{"compound": "Y2MnO2Se2", "space_group": "P-4m2", "method": "DFT-r2SCAN", "largest spin moment within a sphere [μB]": 4.19}
{"compound": "La₂ZnPtO₆ (112̄0)", "space_group": "R3̄", "system": "8.5 Å thin film", "method": "DFT-HSE06", "surface energy [J/m2]": 1.24}